DFT results

At the BEEF-vdW level, tetragonal Cd3Pt4Li (I4/mmm) shows a cell volume V (16 atoms) of 275.3 Å³.